WFe2Ni (P4/mmm) by r2SCAN meta-GGA -> unit cell volume 47.44 Å³, number of atoms in the cell 4